Computed values

| compound | symmetry | method | result |
|---|---|---|---|
| SnCs2ClBr5 | I4mm | PET-OMAD-S+D3(BJ) (machine-learned potential) | cell volume 567.4 Å³; number of formula units Z 2; volume per atom 31.52 Å³ |
| TiBaAs2 | P6_3/mmc | HSE06 | cell volume (8 atoms) 194.9 Å³; volume per atom 24.36 Å³ |
| MgSiB4 | Immm | r2SCAN | volume of the conventional unit cell (Z = 2) 107.9 Å³ |
| Li3Pt3Ca5Sr | Cm | r2SCAN | conventional cell volume (Z = 2) 683.1 Å³ |
| CaBa2B2N4 | C2/m | r2SCAN+rVV10 | volume of the unit cell (Z = 6) 912.1 Å³ |
| Al5Co2Ta | I4/mmm | TM | unit-cell volume (16 atoms) 214.3 Å³ |
| AlInN2 | P4/mmm | MACE-MPA-0 (machine-learned potential) | unit cell volume 43.82 Å³; number of formula units Z 1; volume per atom 10.96 Å³ |
| HfInAuF6 | P-1 | r2SCAN | unit cell volume (Z = 8) 1020 Å³; volume per atom 14.17 Å³ |
| NaCrO2 | Fd-3m | r2SCAN | cell volume V 636.8 Å³; number of formula units Z 16; volume per atom 9.950 Å³ |
| BiTh | R-3m | PBEsol | unit cell volume (hexagonal axes) 179.7 Å³; number of atoms in the cell 6 |
| face-centered cubic Sc | - | LDA | unit cell volume 89.31 Å³; number of atoms in the cell 4 |
| RuMoNbTi | F-43m | HSE06 | volume of the unit cell (Z = 4) 245.6 Å³ |